Calculated properties

PET-OMat-S (machine-learned potential) predicts that NbAg3 in P4/nmm has a volume of the unit cell of 145.3 Å³ and a number of formula units Z of 2. EAM (force field) predicts that ZrFeNi2Pd2 in Imm2 has a volume of the unit cell of 170.5 Å³ and a number of formula units Z of 2. r2SCAN meta-GGA gives TlMo2N4 in I-4 a volume of the unit cell (Z = 2) of 292.6 Å³. GGA-PBEsol gives V2TaGe6 in C222 a volume of the unit cell (Z = 2) of 266.5 Å³ and a volume per atom of 14.80 Å³. GGA-PBEsol gives TiTaN2 in R-3m a volume of the unit cell (hexagonal axes) of 118.9 Å³, a number of formula units Z of 3 and a volume per atom of 9.906 Å³. rev-vdW-DF2 predicts that Ge3Ga2S6 in R3m has a volume of the unit cell (hexagonal axes, Z = 3) of 665.9 Å³. GFN1-xTB (tight binding) gives ZrMoS4 in P-6m2 (remark: doubtful: it relaxed to a cell whose proportions differ from the given one's by over 8%) a volume of the unit cell of 116.8 Å³, a number of atoms in the cell of 6 and a volume per atom of 19.47 Å³. PET-OMat-S (machine-learned potential) gives RbSc5Te7Se in Cm a volume of the unit cell (Z = 2) of 882.9 Å³.